DFT results

Y3Ni2Sn3 (space group Cmcm) / r2SCAN meta-GGA / bulk modulus: 89 GPa
hexagonal LiScO2 (space group P63/mmc) / r2SCAN meta-GGA / bulk modulus: 119 GPa